Computed values

r²SCAN run on trigonal KMnIrO₆ (P312, No. 149) finished: volume = 15 Å³ per atom
r²SCAN run on tetragonal LaSc₂Ga₃ (P4/mmm, No. 123) finished: volume = 21 Å³ per atom